Calculated properties

Q: What does WC give for Ta2RuCo (P4/mmm, no. 123) (at a pressure of 8 GPa)?
A: The net moment is 0.00 μB/atom.

Task: estimate the mBEEF result for LaFe2Al (R-3m, no. 166).
Answer: net moment 0.88 μB/atom

Q: What does r2SCAN+U+rVV10 give for LiFe2Br6 (C2/c, no. 15)?
A: The net moment is 0.00 μB/atom.

Q: What does r2SCAN+rVV10 give for V4MoSe9S (R3m, no. 160)?
A: The net moment is 0.00 μB/atom.

Q: What does r2SCAN+U give for LaCuNb2O7Cl (P4/mmm, no. 123)?
A: The net moment is 0.00 μB/atom.

Task: estimate the r2SCAN result for Sc2Co5Zn5 (Pmmm, no. 47).
Answer: net moment 0.55 μB/atom

Task: estimate the LDA result for WTi2S6 (P-31m, no. 162).
Answer: net moment 0.00 μB/atom

Task: estimate the r2SCAN result for SrZr7Ta8C16 (P-1).
Answer: net moment 0.00 μB/atom

Task: estimate the HSE06 result for M'-type TbTaO4 (remark: 4f moments left out).
Answer: net moment 0.00 μB/atom

Q: What does r2SCAN give for UFeAs2 (P4/nmm, no. 129)?
A: The net moment is 0.00 μB/atom.

Q: What does r2SCAN+U+rVV10 give for FeBr3 (R-3)?
A: The net moment is 0.00 μB/atom.

Q: What does r2SCAN give for RuNi2Pt2Pd (P4/mmm, no. 123) (+2% (001) biaxial strain) (remark: doubtful)?
A: The net moment is 0.23 μB/atom.